{"formula": "C16H12BrFO2S", "sg": "P-1, no. 2", "xc": "r2SCAN+rVV10", "electric field gradient (EFG) Vzz at sulfur nuclei [×10²¹ V/m²]": -19.7, "asymmetry parameter η of the S EFG tensor": 0.16, "modulus of the sulfur nuclear quadrupole coupling e²Qq/h [MHz]": 33.0, "highest nuclear quadrupole resonance frequency of sulfur [MHz]": 16.6, "electric field gradient (EFG) Vzz at bromine nuclei [×10²¹ V/m²]": 72.6, "asymmetry parameter η of the Br EFG tensor": 0.08}
{"formula": "Hf2Cr4Si5", "sg": "Ibam", "xc": "DFT-r2SCAN", "electric field gradient (EFG) Vzz at hafnium nuclei [×10²¹ V/m²]": -8.51, "asymmetry parameter η of the Hf EFG tensor": 0.51, "modulus of the hafnium nuclear quadrupole coupling e²Qq/h [MHz]": 693, "highest nuclear quadrupole resonance frequency of hafnium [MHz]": 144}
{"formula": "barium tetragermanate-type BaSi4O9", "sg": "P321, no. 150", "xc": "DFT-r2SCAN", "electric field gradient (EFG) Vzz at barium nuclei [×10²¹ V/m²]": 17.6, "asymmetry parameter η of the Ba EFG tensor": 0.50, "modulus of the barium nuclear quadrupole coupling e²Qq/h [MHz]": 100, "highest nuclear quadrupole resonance frequency of barium [MHz]": 52.3}
{"formula": "Ba2InTeSe5", "sg": "Cmc21", "xc": "r2SCAN+rVV10", "electric field gradient (EFG) Vzz at indium nuclei [×10²¹ V/m²]": -3.03, "asymmetry parameter η of the In EFG tensor": 0.42, "modulus of the indium nuclear quadrupole coupling e²Qq/h [MHz]": 56.5, "highest nuclear quadrupole resonance frequency of indium [MHz]": 9.29, "electric field gradient (EFG) Vzz at tellurium nuclei [×10²¹ V/m²]": -56.1, "asymmetry parameter η of the Te EFG tensor": 0.17}
{"formula": "NaLi3Pa2S6", "sg": "C2/m, no. 12", "xc": "DFT-r2SCAN", "electric field gradient (EFG) Vzz at sodium nuclei [×10²¹ V/m²]": -0.24, "asymmetry parameter η of the Na EFG tensor": 0.37, "modulus of the sodium nuclear quadrupole coupling e²Qq/h [MHz]": 0.608, "highest nuclear quadrupole resonance frequency of sodium [MHz]": 0.311}
{"formula": "ScTaCo4", "sg": "F-43m, no. 216", "xc": "DFT-r2SCAN", "electric field gradient (EFG) Vzz at scandium nuclei [×10²¹ V/m²]": 0.00, "electric field gradient (EFG) Vzz at tantalum nuclei [×10²¹ V/m²]": 0.00, "electric field gradient (EFG) Vzz at cobalt nuclei [×10²¹ V/m²]": -4.66, "asymmetry parameter η of the Co EFG tensor": 0.00, "modulus of the cobalt nuclear quadrupole coupling e²Qq/h [MHz]": 47.3, "highest nuclear quadrupole resonance frequency of cobalt [MHz]": 10.1}
{"formula": "Ni4Pd2Pt3", "sg": "C2/m, no. 12", "xc": "DFT-r2SCAN", "electric field gradient (EFG) Vzz at palladium nuclei [×10²¹ V/m²]": -1.24, "asymmetry parameter η of the Pd EFG tensor": 0.46, "modulus of the palladium nuclear quadrupole coupling e²Qq/h [MHz]": 19.7, "highest nuclear quadrupole resonance frequency of palladium [MHz]": 5.70}
{"formula": "LaYTe3", "sg": "Pnma, no. 62", "xc": "r2SCAN+rVV10", "electric field gradient (EFG) Vzz at lanthanum nuclei [×10²¹ V/m²]": -6.35, "asymmetry parameter η of the La EFG tensor": 0.17, "modulus of the lanthanum nuclear quadrupole coupling e²Qq/h [MHz]": 31.7, "highest nuclear quadrupole resonance frequency of lanthanum [MHz]": 6.76, "electric field gradient (EFG) Vzz at yttrium nuclei [×10²¹ V/m²]": -2.65, "asymmetry parameter η of the Y EFG tensor": 0.13}
{"formula": "YScZn4", "sg": "Immm, no. 71", "xc": "DFT-r2SCAN", "electric field gradient (EFG) Vzz at zinc nuclei [×10²¹ V/m²]": 7.30, "asymmetry parameter η of the Zn EFG tensor": 0.04, "modulus of the zinc nuclear quadrupole coupling e²Qq/h [MHz]": 21.5, "highest nuclear quadrupole resonance frequency of zinc [MHz]": 6.46}
{"formula": "InCrF6", "sg": "C2/m, no. 12", "xc": "r2SCAN+U+rVV10", "electric field gradient (EFG) Vzz at indium nuclei [×10²¹ V/m²]": 9.35, "asymmetry parameter η of the In EFG tensor": 0.70, "modulus of the indium nuclear quadrupole coupling e²Qq/h [MHz]": 175, "highest nuclear quadrupole resonance frequency of indium [MHz]": 27.9, "electric field gradient (EFG) Vzz at chromium nuclei [×10²¹ V/m²]": 1.26, "asymmetry parameter η of the Cr EFG tensor": 0.18}
{"formula": "MgV3O(PO4)3", "sg": "P21/m, no. 11", "xc": "r2SCAN+U", "electric field gradient (EFG) Vzz at magnesium nuclei [×10²¹ V/m²]": -1.19, "asymmetry parameter η of the Mg EFG tensor": 0.13, "modulus of the magnesium nuclear quadrupole coupling e²Qq/h [MHz]": 5.70, "highest nuclear quadrupole resonance frequency of magnesium [MHz]": 1.71}
{"formula": "Sr2CeOsO6", "sg": "P21/c, no. 14", "xc": "DFT-r2SCAN", "electric field gradient (EFG) Vzz at strontium nuclei [×10²¹ V/m²]": -4.70, "asymmetry parameter η of the Sr EFG tensor": 0.48, "modulus of the strontium nuclear quadrupole coupling e²Qq/h [MHz]": 34.7, "highest nuclear quadrupole resonance frequency of strontium [MHz]": 5.67}